Simulation summary

crystal & symmetry & functional & result \\
\hline
Sr2Mg3Ir2 & C2/m & r2SCAN & elastic constant C44 45.3 GPa; elastic constant C55 20.9 GPa; elastic constant C66 30.7 GPa; elastic constant C15 1.1 GPa; elastic constant C25 8.9 GPa; elastic constant C35 6.6 GPa \\
LiSc3I8 & R-3m & r2SCAN+rVV10 & elastic constant C11 45.6 GPa; elastic constant C12 12.0 GPa; elastic constant C13 7.1 GPa; elastic constant C33 25.4 GPa; elastic constant C44 5.7 GPa; elastic constant C14 0.9 GPa \\
Sc5Bi4Te & I4/m & r2SCAN+rVV10 & elastic constant C16 17.9 GPa \\
La3Tl5 & Cmcm & r2SCAN & elastic constant C44 19.7 GPa; elastic constant C55 27.1 GPa; elastic constant C66 18.0 GPa \\